Simulation summary

## ScRh4In3 (Pmmm)
MS-PBEl results
D(E) averaged from about 0.2 eV below to about 0.2 eV above EF: 0.286 states/eV per atom

## GaMoZr4 (P4/mcc)
OFR2 results
E_form: -0.2 eV/atom

## InIr2Sc3 (P4/mmm)
r2SCAN meta-GGA results
shear modulus: 63.7 GPa
tensile modulus: 161 GPa
Poisson's ratio ν: 0.26
mass density: 9.39 g cm⁻³
bulk modulus: 110 GPa
universal anisotropy: 0.42

## Ba3GeO (Imma)
r2SCAN+rVV10 results
energy separation between the two highest valence bands: 0.06 eV

## AuI3La4O4 (Amm2)
r2SCAN+rVV10 results
average Bader volume of La: 19.8 Å3
average Bader volume of Au: 35.2 Å3
average Bader volume of O: 13.3 Å3
average Bader volume of I: 40.8 Å3

## CdZn2Te3 (Cc), Zn on Cd's site, in the growth that favours it most
r2SCAN+rVV10 with HSE06 band edges results
defect formation energy ΔHD,q (q = 0, EF = EV): 0.03 eV

## AlAuTi2 (P4/mmm)
r2SCAN meta-GGA results
incompressibility: 138 GPa

## Ir6MnMo (P-6m2)
r2SCAN meta-GGA results
remark: not the ground state
atomic volume: 14 Å³ per atom